Calculated properties

B3 BeS by DFT-r2SCAN -> lattice thermal conductivity along c at 300 K by the Boltzmann equation in r2SCAN 150.10 W/(m K)